{"formula": "EuCuScSeS₂", "sg": "Cmcm", "xc": "r2SCAN+U", "mean field temperature [K]": 13, "Curie Weiss temperature [K]": 13, "magnon bandwidth [meV]": 1.7, "exchange stiffness [pJ/m]": 0.05}
{"formula": "Gd₂O₂IBr", "sg": "P4mm", "xc": "r2SCAN+rVV10", "mean field temperature [K]": 12, "Curie Weiss temperature [K]": -27, "magnon bandwidth [meV]": 0.91}
{"formula": "Ra₂NiN₂", "sg": "I4/mmm", "xc": "r2SCAN meta-GGA", "mean field temperature [K]": 174, "Curie Weiss temperature [K]": -221, "magnon bandwidth [meV]": 60, "fastest magnon speed [km/s]": 36}
{"formula": "AgCrHfS₄", "sg": "P2/m", "xc": "r2SCAN meta-GGA", "mean field temperature [K]": 111, "magnon bandwidth [meV]": 32, "slowest magnon speed [km/s]": 2.2}
{"formula": "Ba₃Fe₂ScO₉", "sg": "P3̄m1", "xc": "r2SCAN meta-GGA", "mean field temperature [K]": 384, "Curie Weiss temperature [K]": 384, "magnon bandwidth [meV]": 125}